Computed values

[r2SCAN] BaCaZr2O6 (Cmmm): field gradient Vzz (Ba) = 15.3 ×10²¹ V/m², field gradient's asymmetry (Ba) = 0.06, quadrupole coupling size (Ba) = 87.5 MHz, highest NQR line (Ba) = 43.8 MHz, field gradient Vzz (Ca) = 3.24 ×10²¹ V/m², field gradient's asymmetry (Ca) = 0.65
[r2SCAN+rVV10] Ra3SrS4 (Cmmm): electron density of states mass = 0.64 m_e, effective density of conduction states at 300 K = 1.3e+19 per cm³, distance to the next conduction band = 0.06 eV, hole mass = 1.0 m_e, hole density of states mass = 3.3 m_e, effective density of valence states at 300 K = 1.5e+20 per cm³
[r2SCAN+U shifted to the HSE06 gap] monoclinic CrMoO4Cl (C2/m): refractive index at long wavelengths = 2.03, electronic permittivity = 4.13, refractive index at 589 nm = 2.10, birefringence at long wavelengths = 0.032, birefringence at 589 nm = 0.033, Abbe number = 21
[r2SCAN] YAgIn6 (Cmmm): states at the Fermi level = 0.49 per eV per atom